DFT results

When unstrained AgKC2N2 (P-31c) is measured, the refractive index is 1.625 (single crystal, at 589 nm, along c, 298 K). AgKC2N2 in R-3m (-3% [1-100] uniaxial strain) was studied in HSE06+BSE, where its binding energy of the lowest Q = 0 exciton equals 1.594 eV, its lowest optically allowed excitonic transition energy equals 3.079 eV and its refractive index n at 589 nm with electron-hole interaction equals 1.822.
HfTlCsF6 in P312 was studied in HSE06+BSE, where its binding energy of the lowest Q = 0 exciton equals 1.797 eV, its lowest optically allowed excitonic transition energy equals 4.673 eV and its refractive index n at 589 nm with electron-hole interaction equals 1.646.
A sheet of PbSnSe2 in R3m (1 layer) was studied in HSE06+BSE, where its binding energy of the lowest Q = 0 exciton equals 0.404 eV and its lowest optically allowed excitonic transition energy equals 1.179 eV.
Within G0W0+BSE, Mg2BaO3 in Immm (pressure: 8 GPa) is found to have a binding energy of the lowest Q = 0 exciton of 0.613 eV and a refractive index n at 589 nm with electron-hole interaction of 1.976.